First-principles data

We ran GGA-PBEsol on hexagonal tantalum niobium nitride (TaNbN2) (space group P-6m2, hexagonal) and found that its unit cell volume is 42.51 Å³ and its number of formula units Z is 1.
We ran r²SCAN on tetragonal intermetallic PrMnTiSn2 (space group I-4m2, tetragonal) (remark: doubtful) and found that its unit cell volume (Z = 2) is 240.2 Å³.
We ran LDA on tetragonal intermetallic Zr5Hg (space group P4/mmm, tetragonal) and found that its unit cell volume (6 atoms) is 126.5 Å³.
When orthorhombic intermetallic Y2FeCo2 (space group Immm, orthorhombic) is calculated with r²SCAN, the unit cell volume (Z = 2) is 180.8 Å³.
When tetragonal iron gold antimonide (FeAu2Sb) (space group I4/mmm, tetragonal) is calculated with HSE06 (remark: not the ground state; doubtful), the unit cell volume is 149.1 Å³ and the number of atoms in the cell is 8.
When pyrite-type silicon diphosphide (space group Pa-3, cubic) is calculated with SCAN, the unit cell volume is 186.0 Å³, the number of formula units Z is 4 and the volume per atom is 15.50 Å³.
We ran revTPSS on NiAs-type PtSn (space group P63/mmc) and found that its unit cell volume is 80.35 Å³, its number of formula units Z is 2 and its volume per atom is 20.09 Å³.
When monoclinic tantalum vanadium oxide (TaVO5) (space group P21/m, monoclinic) is calculated with PET-OMat-S+D3(BJ) (machine-learned potential), the unit cell volume (Z = 2) is 169.3 Å³.
When hexagonal cadmium(II) telluride is calculated with Stillinger-Weber (force field), the unit cell volume (Z = 2) is 135.9 Å³.
We ran r²SCAN on hexagonal intermetallic Sc2Mn3Ru (space group P63/mmc, hexagonal) and found that its unit cell volume is 195.2 Å³ and its number of atoms in the cell is 12.
We ran r²SCAN on Zn3As2O8 (space group P-1) and found that its unit cell volume (13 atoms) is 158.5 Å³.
When rhombohedral borane trimethylamine complex (space group R3m, rhombohedral) is calculated with SCAN+rVV10, the unit cell volume (hexagonal axes, Z = 3) is 377.5 Å³ and the volume per atom is 7.402 Å³.
When rhombohedral lanthanum(III) oxide (space group R-3c, rhombohedral) is calculated with GGA-PBEsol, the unit cell volume (hexagonal axes) is 514.2 Å³, the number of formula units Z is 6 and the volume per atom is 17.14 Å³.
We ran PBEsol+U on orthorhombic MgSeTeZn (space group Pmm2, orthorhombic) and found that its unit cell volume is 108.3 Å³ and its number of formula units Z is 1.
When Sn2HgBi2 (space group P4/mbm) is calculated with PET-OMat-S (machine-learned potential), the unit cell volume is 322.0 Å³ and the number of atoms in the cell is 10.
When orthorhombic tantalum boride (Ta3B4) (space group Immm, orthorhombic) is calculated with r²SCAN, the unit cell volume (14 atoms) is 144.6 Å³.
When tetragonal intermetallic CoNi3 (space group P4/mmm, tetragonal) is calculated with MEAM (force field), the unit cell volume is 43.85 Å³ and the number of atoms in the cell is 4.
We ran GGA-PBEsol on Mg2CdZn2Se5 (space group I-4m2) and found that its unit cell volume is 500.4 Å³ and its number of atoms in the cell is 20.
When Ta2SnS4Se2 (space group P3m1) is calculated with r2SCAN+D3(BJ), the unit cell volume is 197.0 Å³, the number of formula units Z is 1 and the volume per atom is 21.88 Å³.
We ran r²SCAN on CsRbOsF6 (space group P312) and found that its unit cell volume (9 atoms) is 209.4 Å³ and its volume per atom is 23.27 Å³.
We ran r2SCAN+rVV10 on triclinic bismuth(III) azide (space group P-1, triclinic) and found that its unit cell volume is 268.8 Å³, its number of formula units Z is 2 and its volume per atom is 13.44 Å³.
When Ca2PdPtGa4Sn2 (space group Amm2) is calculated with WC, the unit cell volume (20 atoms) is 421.9 Å³.
We ran OFR2 on chalcopyrite cadmium germanium diphosphide and found that its unit cell volume is 355.4 Å³ and its number of atoms in the cell is 16.
We ran GGA-PBEsol on cubic intermetallic LiTaCoAl (space group F-43m, cubic) and found that its unit cell volume (16 atoms) is 203.7 Å³.